Calculated properties

At the DFT-r2SCAN level, CaMnCoP<sub>2</sub> (I-4m2) shows a convex hull distance ΔE<sub>hull</sub> of 99 meV/atom, a cohesive energy per atom of 4.19 eV/atom, a density of states at the Fermi level of 0.32 per eV per atom, a bare Sommerfeld coefficient of 3.75 mJ/(mol K²) and a crystal density of 4.44 g/cm3.
According to PBEsol+DMFT, LaNi<sub>4</sub>Ge (Cmmm) has a coefficient of the T-linear term in the electronic heat capacity of 14.160 mJ/(mol K²).
According to r²SCAN+U+rVV10, KHgMnBr<sub>6</sub> (P-31c) has a convex hull distance ΔE<sub>hull</sub> of 95 meV/atom, a density of states at the Fermi level of 0.65 per eV per atom, a bare Sommerfeld coefficient of 13.77 mJ/(mol K²), a crystal density of 4.43 g/cm3 and a ΔH<sub>f</sub> (incl. SOC) of -0.960 eV/atom.
Experimentally, Mg10Ir19B16 (I-43m) has a Sommerfeld coefficient of 52.2 mJ/(mol K²). At the DFT-r2SCAN level, Mg<sub>10</sub>Ir<sub>19</sub>B<sub>16</sub> (I-43m) shows a convex hull distance ΔE<sub>hull</sub> of 0.0 meV/atom, a cohesive energy per atom of 6.11 eV/atom, a density of states at the Fermi level of 0.26 per eV per atom, a bare Sommerfeld coefficient of 27.4 mJ/(mol K²), a crystal density of 11.45 g/cm3 and a ΔH<sub>f</sub> (incl. SOC) of -0.501 eV/atom.
At the DFT-r2SCAN level, YOsB2 (Pnma) shows a convex hull distance ΔE<sub>hull</sub> of 0.0 meV/atom, a cohesive energy per atom of 6.78 eV/atom, a density of states at the Fermi level of 0.36 per eV per atom, a bare Sommerfeld coefficient of 3.40 mJ/(mol K²), a crystal density of 10.03 g/cm3 and a ΔH<sub>f</sub> (incl. SOC) of -0.619 eV/atom.
At the DFT-r2SCAN level, Cu<sub>3</sub>Ni (Pm-3m) shows a lowest ω<sub>opt</sub>(Γ) (< 0 if imaginary) of 180.6 cm^-1, an orientation-averaged linear thermal expansion coefficient α<sub>L</sub>(300 K) of 13.03 ppm/°C, a macroscopic Grüneisen parameter at room temperature of 1.976, a Cp (300 K) of 96.64 J/(mol K) and an entropy at 298.15 K of 120.76 J/(mol K).
According to PBEsol+DMFT, Ti<sub>5</sub>Cu<sub>3</sub> (P-4m2) has a coefficient of the T-linear term in the electronic heat capacity of 42.400 mJ/(mol K²).
At the DFT-r2SCAN level, RbHB<sub>2</sub>P<sub>2</sub>O<sub>9</sub> (P2<sub>1</sub>/c) shows a vibrational entropy at 50 K of 26 J/(mol K), a vibrational entropy at 100 K of 66 J/(mol K), a vibrational entropy at 200 K of 142 J/(mol K), a vibrational entropy at 298 K of 213 J/(mol K), a vibrational entropy at 600 K of 388 J/(mol K) and a vibrational entropy at 1000 K of 554 J/(mol K).
According to r²SCAN, harmonic, at constant volume, tetragonal Y<sub>2</sub>Ge<sub>2</sub>O<sub>7</sub> has a r²SCAN-calculated harmonic lattice heat capacity C<sub>v</sub> at 298 K of 205 J/(mol K).
At the DFT-r2SCAN level, Sc2InAl5 (Amm2) shows a convex hull distance ΔE<sub>hull</sub> of 97 meV/atom, a cohesive energy per atom of 3.92 eV/atom, a density of states at the Fermi level of 0.47 per eV per atom, a bare Sommerfeld coefficient of 8.96 mJ/(mol K²) and a crystal density of 3.89 g/cm3.
As measured, Ca2Fe2O5 (Pnma) has a standard entropy of 189 J/(mol K) (298 K). According to r²SCAN+U, Ca<sub>2</sub>Fe<sub>2</sub>O<sub>5</sub> (Pnma) has a vibrational entropy at 50 K of 9.0 J/(mol K), a vibrational entropy at 100 K of 39.6 J/(mol K), a vibrational entropy at 200 K of 116.1 J/(mol K), a vibrational entropy at 298 K of 180.9 J/(mol K), a vibrational entropy at 600 K of 319.5 J/(mol K) and a vibrational entropy at 1000 K of 429.3 J/(mol K).
According to PBEsol+DMFT, ScNi2Pb (Fm-3m) has a coefficient of the T-linear term in the electronic heat capacity of 6.940 mJ/(mol K²).